Simulation summary

cubic Heusler Ni2MnGa; r²SCAN+D3 (remark: from a calculation that gave no moduli); elastic constant C11 111 GPa; elastic constant C12 201 GPa; elastic constant C13 201 GPa; elastic constant C33 111 GPa; elastic constant C44 129 GPa; elastic constant C66 129 GPa [experiment: C11 = 152 GPa (L2_1 austenite, single crystal, 300 K, near-stoichiometric, ultrasound), C12 = 92 GPa (L2_1 austenite, single crystal, 300 K, near-stoichiometric, ultrasound), C44 = 102 GPa (L2_1)]
La9Co2Pb3 [P-3m1], (0001) surface, no spin; r2SCAN meta-GGA; work function 2.81 eV
HfPtVS6 [P-31m]; HSE06+D3(BJ); maximum atom-resolved spin moment 1.407 μB
Ca2LaGaN [P4/mmm]; r2SCAN meta-GGA; ρλ product along the least favorable axis 37.2 ×10⁻¹⁶ Ω m²
CaIrO4 [#4]; r2SCAN meta-GGA; crystal density 6.71 g/cm3; decomposition energy (negative if stable) 55 meV/atom; E_coh 5.02 eV/atom; density of states at the Fermi level 0.14 per eV per atom
Sc2Mg2Ag [#139], (1 0 1) slab, top layer half a layer of Ag, then Mg; r2SCAN meta-GGA; surface relaxation Δz of the outer Ag atoms (relative to the slab center, outward positive) -0.20 Å
P6322 Ni3N(0001) on Pm-3m KMgF3(100); r²SCAN+rVV10; shortest nearest-neighbour distance across the interface 2.14 Å; interface dipole 1.30 eV
Ti2Si [#189]; r2SCAN meta-GGA; % change in a per 1% change in cell volume 0.26; percent expansion of the c axis for 1% volume expansion 0.47
Pt3Bi4 [#12]; r²SCAN+rVV10; unscreened free-carrier plasma energy ħω_p 5.05 eV; lowest principal unscreened plasma frequency 3.99 eV; energy of the lowest plasmon mode 14.54 eV; plasmonic FOM (−Re ε/Im ε) at 633 nm 0.58; solar absorptance αs (opaque) 31 %; T_lum (film thickness 10 nm) 22 %
Ru2Ge3 [Pbcn], (010) surface, ending in Ru over RuGe2, from the bulk band edges; r2SCAN meta-GGA; conduction band minimum below the vacuum level 4.10 eV
InAlGa2As4 [#38]; DD-RSH-CAM+SOC; computed band-gap energy 1.16 eV
SrCa2F6 [#162]; r2SCAN meta-GGA; lowest zone-center optical phonon frequency (negative if imaginary) 63.79 cm⁻¹; mean electronic dielectric constant ε∞ 2.021; n_avg (long-wavelength limit, mean over directions) 1.421; refractive index difference ne − no -0.035
amorphous Al2O3, aluminum-site boron (B_Al); HSE06 hybrid DFT (remark: this method failed its lab check; a learned potential made the glass; often metastable; the carrier often lies away from the defect); σ[ε(0/-1)] over sites, level referenced to the VBM 0.17 eV
hafnium lead carbide MAX phase; r2SCAN meta-GGA; crystal density 13.32 g/cm3; E_coh 6.51 eV/atom; density of states at the Fermi level 0.36 per eV per atom
HfNb3C4 [#65]; r2SCAN meta-GGA; plasma frequency ωp 5.89 eV; rms electron group velocity at EF 6.86 ×10⁵ m/s; product of resistivity and mean free path 10.1 ×10⁻¹⁶ Ω m²; lowest Drude plasma frequency 5.82 eV; maximum Drude plasma frequency 5.95 eV; figure of merit ρλ along the optimal transport axis 9.75 ×10⁻¹⁶ Ω m²
TlBaBi2Nb3O12 [R32]; r2SCAN meta-GGA; incompressibility 48 GPa
LaY4 [I4/m]; r2SCAN meta-GGA; volume-normalized absorption cross section of a small nanosphere in water (400–700 nm) 21 μm²/μm³; volume-normalized absorption cross section of a small nanosphere in water (700–1350 nm) 5.8 μm²/μm³
Y2Sb [#129]; optB88-vdW; ΔEf -0.87 eV/atom
RbHoS2(0001)/BiOI(001); r²SCAN+rVV10; work of separation per unit area 0.33 J/m2; shortest nearest-neighbour distance across the interface 3.65 Å
NbAu5 [#65]; r²SCAN+D3(BJ); density of states N(E) averaged over approximately EF ± 0.2 eV 0.786 states/eV per atom
NbRhGe [#216]; r2SCAN meta-GGA; minimum Nb–Rh interatomic distance 2.57 Å; minimum Rh–Ge interatomic distance 2.57 Å
TiTaGe2Sb2 [#99], (1 0 1) slab, top layer half a layer of Sb, then Sb; r2SCAN meta-GGA; work function 4.64 eV
VW3Se8 [P-6m2], at 600 K; r²SCAN+rVV10; intragranular κ_lat along the a axis (grain size 100 nm) 14 W/m-K; b-axis lattice thermal conductivity of a single 100 nm grain 14 W/m-K; κL along c in a single 100 nm grain 0.25 W/m-K
TaCoGe2 [P4/nmm]; DFT (PBEsol) (remark: without LO-TO splitting); maximum zone-center phonon frequency (no LO-TO splitting) 319 cm⁻¹